Computed values

Calculations on Ra₂ZnP₂ [Ibam] with r²SCAN+rVV10 yield a cell volume of 604.8 Å³ and a number of atoms in the cell of 20. Calculations on NdOS [Cmce] with r2SCAN meta-GGA yield a cell volume (24 atoms) of 444.7 Å³ and a volume per atom of 18.53 Å³. With PBE+D3(BJ), we obtain for CdI2-type SiS₂ [P3̄m1] a cell volume of 53.00 Å³ and a number of formula units Z of 1. With GFN1-xTB (tight binding), we obtain for ordered Sn₀.₁₂₅Ge₀.₂₅Si₀.₆₂₅ [P3m1] a cell volume (8 atoms) of 188.3 Å³. With CHGNet 0.3.0 (machine-learned potential), we obtain for violarite (FeNi₂S₄) a cell volume (Z = 8) of 824.7 Å³. Calculations on TlInI2 [Amm2] with optB86b-vdW yield a cell volume (8 atoms) of 301.3 Å³ and a volume per atom of 37.66 Å³. With HSE06 hybrid DFT, we obtain for ScTaAu₈ [P4/m] a cell volume of 174.4 Å³ and a number of formula units Z of 1. With r2SCAN meta-GGA, we obtain for Ni₃Pd₂Cu₃ [R3̄m] a cell volume (hexagonal axes) of 289.0 Å³, a number of formula units Z of 3 and a volume per atom of 12.04 Å³. Calculations on rock salt EuSe with PBE0 yield a cell volume of 239.8 Å³, a number of formula units Z of 4 and a volume per atom of 29.98 Å³. With DFT (PBEsol), we obtain for Ca₄PdO₆ [R3̄c] a cell volume (hexagonal axes, 66 atoms) of 823.3 Å³. With PET-OMAD-S (machine-learned potential), we obtain for Pd₅Au₄ [C2/m] a cell volume (18 atoms) of 279.9 Å³ and a volume per atom of 15.55 Å³. With r²SCAN+rVV10, we obtain for CdTh₆Te₅ [P4/mmm] a cell volume of 341.3 Å³ and a number of formula units Z of 1. With DFT-LDA, we obtain for cubic InP [F4̄3m] a cell volume of 197.0 Å³ and a number of atoms in the cell of 8. With TM, we obtain for Mn₂P [P6₃/mmc] a cell volume (Z = 2) of 66.26 Å³. Calculations on NbW [Cmmm] with r2SCAN meta-GGA yield a cell volume (Z = 2) of 67.04 Å³. Calculations on Hf2CuAl [P4/mmm] with DFT (PBEsol) yield a cell volume of 68.59 Å³ and a number of formula units Z of 1. With r2SCAN meta-GGA, we obtain for Y2Zr3Si4 [P21/c] a cell volume of 363.6 Å³ and a number of formula units Z of 2. Calculations on Al₃BAs₃P [Cm] with PET-MAD-S 1.6 (machine-learned potential) yield a cell volume of 317.2 Å³ and a number of formula units Z of 2. Calculations on Sr₂Si₃Al [P6̄m2] with DFT-LDA yield a cell volume of 135.3 Å³, a number of atoms in the cell of 6 and a volume per atom of 22.55 Å³. With r²SCAN+U, we obtain for Ba₆Cr₅SiO₁₆ [Pmn2₁] a cell volume of 791.8 Å³ and a number of formula units Z of 2. Calculations on ZrAl3-type Pd3In [I4/mmm] with r2SCAN meta-GGA yield a cell volume of 255.5 Å³ and a number of atoms in the cell of 16. Calculations on KNa₁₁BiNb₃O₁₆ [Cm] with r²SCANh yield a cell volume (Z = 2) of 808.3 Å³ and a volume per atom of 12.63 Å³. With r2SCAN meta-GGA, we obtain for Ce(CN₂)Cl [P2₁/m] a cell volume (10 atoms) of 156.9 Å³ and a volume per atom of 15.69 Å³. Calculations on Ba9Ge3N10 [P63/m] with r2SCAN meta-GGA yield a cell volume (44 atoms) of 961.4 Å³ and a volume per atom of 21.85 Å³.